chalcopyrite MgSiP2
functional: the study of doping limits (r²SCAN+rVV10, against HSE06's band edges)
EF − EV at the p-type doping limit: 0.30 eV
E_CBM − E_pin for n-type doping: -0.46 eV

BaCu2SnSe4 (Ama2)
functional: the study of doping limits (r²SCAN+rVV10, against HSE06's band edges)
EF − EV at the p-type doping limit: 0.20 eV
E_CBM − E_pin for n-type doping: 0.51 eV